{"compound": "Ca1 Y1", "space_group": "P-3m1, #164", "method": "r²SCAN", "Im ε_inter at ħω = 3 eV": 5.3, "Im ε_inter at ħω = 5 eV": 2.9}
{"compound": "Pd1 Sn1 Tb1", "space_group": "Pnma, #62", "method": "r²SCAN", "Im ε_inter at ħω = 0.5 eV": 32, "Im ε_inter at ħω = 0.75 eV": 19, "Im ε_inter at ħω = 1 eV": 18, "Im ε_inter at ħω = 1.25 eV": 19, "Im ε_inter at ħω = 1.5 eV": 18, "Im ε_inter at ħω = 2 eV": 13}
{"compound": "Ca1 Mg1 Pt2 Sc1", "space_group": "I-4m2, #119", "method": "r²SCAN", "Im ε_inter at ħω = 3 eV": 10, "Im ε_inter at ħω = 5 eV": 8.2}
{"compound": "ScRuGa5", "space_group": "P4/mmm", "method": "r²SCAN", "Im ε_inter at ħω = 0.5 eV": 71, "Im ε_inter at ħω = 0.75 eV": 34, "Im ε_inter at ħω = 1 eV": 21, "Im ε_inter at ħω = 1.25 eV": 21, "Im ε_inter at ħω = 1.5 eV": 25, "Im ε_inter at ħω = 2 eV": 16}
{"compound": "Sr3In2Sn3", "space_group": "Cmcm", "method": "r²SCAN", "Im ε_inter at ħω = 0.5 eV": 43, "Im ε_inter at ħω = 0.75 eV": 31, "Im ε_inter at ħω = 1 eV": 24, "Im ε_inter at ħω = 1.25 eV": 18, "Im ε_inter at ħω = 1.5 eV": 17, "Im ε_inter at ħω = 2 eV": 25}
{"compound": "ordered VW0.2Mo0.8", "space_group": "P4/mmm, #123", "method": "r²SCAN", "Im ε_inter at ħω = 0.5 eV": 55, "Im ε_inter at ħω = 0.75 eV": 34, "Im ε_inter at ħω = 1 eV": 29, "Im ε_inter at ħω = 1.25 eV": 27, "Im ε_inter at ħω = 1.5 eV": 28, "Im ε_inter at ħω = 2 eV": 27}
{"compound": "B4 Sc1", "space_group": "P4/mbm, #127", "method": "r²SCAN", "Im ε_inter at ħω = 3 eV": 7.7, "Im ε_inter at ħω = 5 eV": 7.7}
{"compound": "Ba1 In3 Sr2", "space_group": "P4/mmm, #123", "method": "r²SCAN", "Im ε_inter at ħω = 3 eV": 4.7, "Im ε_inter at ħω = 5 eV": 4.3}
{"compound": "Nb6RuZn", "space_group": "Pm-3", "method": "r²SCAN", "Im ε_inter at ħω = 3 eV": 20, "Im ε_inter at ħω = 5 eV": 12}
{"compound": "FeSi", "space_group": "Pm-3m", "method": "r²SCAN", "Im ε_inter at ħω = 0.5 eV": 28, "Im ε_inter at ħω = 0.75 eV": 23, "Im ε_inter at ħω = 1 eV": 18, "Im ε_inter at ħω = 1.25 eV": 15, "Im ε_inter at ħω = 1.5 eV": 14, "Im ε_inter at ħω = 2 eV": 16}
{"compound": "Ba2 Cu2 In1", "space_group": "C2/c, #15", "method": "r²SCAN", "Im ε_inter at ħω = 3 eV": 6.8, "Im ε_inter at ħω = 5 eV": 4.0}
{"compound": "Ac4 Ir2 Rh1", "space_group": "C2/m, #12", "method": "r²SCAN", "Im ε_inter at ħω = 0.5 eV": 23, "Im ε_inter at ħω = 0.75 eV": 18, "Im ε_inter at ħω = 1 eV": 18, "Im ε_inter at ħω = 1.25 eV": 21, "Im ε_inter at ħω = 1.5 eV": 19, "Im ε_inter at ħω = 2 eV": 16}
{"compound": "Au1 Pd1 Ta3", "space_group": "I4mm, #107", "method": "r²SCAN", "Im ε_inter at ħω = 3 eV": 20, "Im ε_inter at ħω = 5 eV": 12}
{"compound": "B6 Co21 W2", "space_group": "Fm-3m, #225", "method": "r²SCAN", "Im ε_inter at ħω = 0.5 eV": 72, "Im ε_inter at ħω = 0.75 eV": 55, "Im ε_inter at ħω = 1 eV": 51, "Im ε_inter at ħω = 1.25 eV": 42, "Im ε_inter at ħω = 1.5 eV": 35, "Im ε_inter at ħω = 2 eV": 27}
{"compound": "PrCo2B2", "space_group": "I4/mmm", "method": "r²SCAN", "Im ε_inter at ħω = 0.5 eV": 18, "Im ε_inter at ħω = 0.75 eV": 21, "Im ε_inter at ħω = 1 eV": 28, "Im ε_inter at ħω = 1.25 eV": 23, "Im ε_inter at ħω = 1.5 eV": 20, "Im ε_inter at ħω = 2 eV": 18}
{"compound": "Ir1 La8 S3 Se4", "space_group": "R-3m, #166", "method": "r2SCAN+rVV10", "Im ε_inter at ħω = 3 eV": 5.8, "Im ε_inter at ħω = 5 eV": 6.8}
{"compound": "ordered LaMg0.5Zn0.5", "space_group": "P4/mmm, #123", "method": "r²SCAN", "Im ε_inter at ħω = 0.5 eV": 60, "Im ε_inter at ħω = 0.75 eV": 38, "Im ε_inter at ħω = 1 eV": 34, "Im ε_inter at ħω = 1.25 eV": 37, "Im ε_inter at ħω = 1.5 eV": 27, "Im ε_inter at ħω = 2 eV": 20}
{"compound": "Cu3 La2 Pt1", "space_group": "Fmmm, #69", "method": "r²SCAN", "Im ε_inter at ħω = 0.5 eV": 43, "Im ε_inter at ħω = 0.75 eV": 44, "Im ε_inter at ħω = 1 eV": 41, "Im ε_inter at ħω = 1.25 eV": 31, "Im ε_inter at ħω = 1.5 eV": 17, "Im ε_inter at ħω = 2 eV": 7.2}
{"compound": "Ba1 Mg3 Zn1", "space_group": "P6_3/mmc, #194", "method": "r²SCAN", "Im ε_inter at ħω = 3 eV": 8.3, "Im ε_inter at ħω = 5 eV": 3.0}
{"compound": "Au1 Nb2 Sn1", "space_group": "I4/mmm, #139", "method": "r²SCAN", "Im ε_inter at ħω = 3 eV": 16, "Im ε_inter at ħω = 5 eV": 14}
{"compound": "Ca1 In6 Pt1", "space_group": "P4/mmm, #123", "method": "r²SCAN", "Im ε_inter at ħω = 3 eV": 13, "Im ε_inter at ħω = 5 eV": 4.1}
{"compound": "Mg5 Zn24", "space_group": "I-43m, #217", "method": "r²SCAN", "Im ε_inter at ħω = 0.5 eV": 219, "Im ε_inter at ħω = 0.75 eV": 101, "Im ε_inter at ħω = 1 eV": 75, "Im ε_inter at ħω = 1.25 eV": 55, "Im ε_inter at ħω = 1.5 eV": 37, "Im ε_inter at ħω = 2 eV": 27}
{"compound": "Ag2 La8 Ni1", "space_group": "C2/m, #12", "method": "r²SCAN", "Im ε_inter at ħω = 3 eV": 9.7, "Im ε_inter at ħω = 5 eV": 4.0}
{"compound": "Ag2 As4 Sr3", "space_group": "C2/m, #12", "method": "r2SCAN+rVV10", "Im ε_inter at ħω = 0.5 eV": 38, "Im ε_inter at ħω = 0.75 eV": 22, "Im ε_inter at ħω = 1 eV": 13, "Im ε_inter at ħω = 1.25 eV": 11, "Im ε_inter at ħω = 1.5 eV": 9.2, "Im ε_inter at ħω = 2 eV": 8.9}
{"compound": "Al5 Cu2 Hf1", "space_group": "I4/mmm, #139", "method": "r²SCAN", "Im ε_inter at ħω = 3 eV": 26, "Im ε_inter at ħω = 5 eV": 7.9}
{"compound": "N6 Ti4 Y1", "space_group": "Cmcm, #63", "method": "r²SCAN", "Im ε_inter at ħω = 0.5 eV": 10, "Im ε_inter at ħω = 0.75 eV": 16, "Im ε_inter at ħω = 1 eV": 9.9, "Im ε_inter at ħω = 1.25 eV": 4.5, "Im ε_inter at ħω = 1.5 eV": 2.0, "Im ε_inter at ħω = 2 eV": 2.3}
{"compound": "Ge1 In1 K1", "space_group": "P4/nmm, #129", "method": "r²SCAN", "Im ε_inter at ħω = 3 eV": 14, "Im ε_inter at ħω = 5 eV": 4.1}
{"compound": "Al1 Nb2 Ti6", "space_group": "C2/m, #12", "method": "r²SCAN", "Im ε_inter at ħω = 0.5 eV": 122, "Im ε_inter at ħω = 0.75 eV": 66, "Im ε_inter at ħω = 1 eV": 49, "Im ε_inter at ħω = 1.25 eV": 40, "Im ε_inter at ħω = 1.5 eV": 30, "Im ε_inter at ħω = 2 eV": 22}
{"compound": "Bi1 In1 O6 Pt1", "space_group": "P4_2nm, #102", "method": "r²SCAN", "Im ε_inter at ħω = 0.5 eV": 0.33, "Im ε_inter at ħω = 0.75 eV": 0.49, "Im ε_inter at ħω = 1 eV": 0.68, "Im ε_inter at ħω = 1.25 eV": 1.2, "Im ε_inter at ħω = 1.5 eV": 1.8, "Im ε_inter at ħω = 2 eV": 3.7}
{"compound": "Pd4Zn5Al", "space_group": "C2/m", "method": "r²SCAN", "Im ε_inter at ħω = 3 eV": 6.6, "Im ε_inter at ħω = 5 eV": 6.5}
{"compound": "Au1 Pd1 Y2", "space_group": "P2_1/m, #11", "method": "r²SCAN", "Im ε_inter at ħω = 0.5 eV": 53, "Im ε_inter at ħω = 0.75 eV": 56, "Im ε_inter at ħω = 1 eV": 35, "Im ε_inter at ħω = 1.25 eV": 27, "Im ε_inter at ħω = 1.5 eV": 18, "Im ε_inter at ħω = 2 eV": 10}
{"compound": "Ta2WS6", "space_group": "C2/m", "method": "r2SCAN+rVV10", "Im ε_inter at ħω = 0.5 eV": 10, "Im ε_inter at ħω = 0.75 eV": 4.9, "Im ε_inter at ħω = 1 eV": 5.8, "Im ε_inter at ħω = 1.25 eV": 6.7, "Im ε_inter at ħω = 1.5 eV": 7.5, "Im ε_inter at ħω = 2 eV": 12}